[GGA-PBEsol] Au2Pb (Fd-3m, No. 227): unit cell volume (24 atoms) = 503.3 Å³